Simulation summary

r2SCAN+rVV10 run on Tl3TbAc2Te6 (C2/m) finished: volume = 37.9 Å³ per atom
r²SCAN run on NiRhSe6 (P-1) finished: volume = 23.0 Å³ per atom
r2SCAN+rVV10 run on MgIn₂Se₂S₂ (R-3m) finished: volume = 25.5 Å³ per atom
PBEsol run on CoNi₅Te₈ (F-43m) finished: volume = 20.8 Å³ per atom